Computed values

## monoclinic C6H6O4 [P21/m]
r2SCAN+rVV10 results
effective electron mass in the a direction: 2.4 m₀
electron effective mass along b: 8.2 m₀
electron effective mass along c: 43 m₀

## rhombohedral Al2 B8 Mg3 O1 [R-3m], spin-orbit: if heavy
phonons alone in r2SCAN, at 300 K results
ρph(300 K) from r2SCAN with any SOC correction: 5.37 micro-ohm cm
r2SCAN electron mean free path at 300 K, including any spin-orbit correction: 63.3 nm

## monoclinic Nb1 S8 Sn3 [C2/m], free-standing 2D crystal, 1-layer
rVV10 results
energy of cleavage: 0.36 J/m2

## CoInSn [F-43m]
r²SCAN results
ħω_p: 3.83 eV
RMS Fermi velocity: 3.96 ×10⁵ m/s
figure of merit ρ0λ: 14.3 ×10⁻¹⁶ Ω m²

## monoclinic Ge1 K1 Se3 Tl1 [C2/m]
r2SCAN+rVV10 results
hole eff. mass (b direction): 0.63 m₀
mh at 3° to [100]: 1.4 m₀
valence-band hole effective mass at an angle of 3° to the reciprocal axis c*: 3.9 m₀

## monoclinic C6H6BrNO2 [P21/c]
r2SCAN+rVV10 shifted to the HSE06 gap results
zero-frequency electronic refractive index: 1.78
ε_inf: 3.18
real part of the complex refractive index at 589 nm: 1.83
static electronic birefringence: 0.355
birefringence Δn at 589 nm: 0.391
Abbe number: 20

## tetragonal Cu1 K5 S2 Te1 [P4/mmm]
r2SCAN with spin–orbit coupling results
spin splitting of the valence band: 0.00 meV
valence-band spin-splitting constant: 0.00 eV Å
SOC-induced conduction-band spin splitting: 0.00 meV
CB spin-splitting coefficient α: 0.00 eV Å

## monoclinic Zn2P2O7 (zinc pyrophosphate) [C2/c]
HSE results
theoretical band gap Eg: 5.95 eV

## rhombohedral Cu1 F6 Rb1 [R-3m]
PET-MAD-S 1.6 (machine-learned potential) results
lowest ω_opt(Γ) (< 0 if imaginary): -74.16 cm^-1

## monoclinic Al2 Au3 Ti4 [C2/m]
r²SCAN results
DOS at the Fermi level: 0.55 per eV per atom

## trigonal C2 Cs2 Pd1 [P-3m1]
r²SCAN results
calculated density: 4.46 g/cm³
formation energy ΔEcp relative to the most competing phases: 1 meV atom⁻¹
cohesive energy of the solid: 4.19 eV/atom

## tetragonal Ce1 Cr1 O6 Zr1 [P42nm]
r2SCAN with spin–orbit coupling results
spin magnetization: 0.21 T

## orthorhombic Al12 Co1 Fe1 [Amm2]
r²SCAN results
avg. on-site spring constant k of Fe: 183 N/m
avg. on-site spring constant k of Co: 152 N/m
avg. on-site spring constant k of Al: 120 N/m

## CrNbS5 [P21/m]
r2SCAN+rVV10 results
volume per atom: 18.7 Å^3/atom

## orthorhombic Ag1 Cl5 K2 Zn1 [Cmc21]
r2SCAN+rVV10 results
EFG Vzz (Ag): 3.99 ×10²¹ V/m²
ηQ(Ag): 0.06
EFG Vzz (Zn): -1.64 ×10²¹ V/m²
ηQ(Zn): 0.02
absolute value of eQV_zz/h at the zinc nucleus: 4.85 MHz
position of the highest-frequency peak in the zinc NQR spectrum: 1.45 MHz

## alpha-quartz GeO2 [P3121], P on Ge's site next to Si on Ge's site
HSE results
remark: shallow levels aren't counted
maximum stable charge: 1 e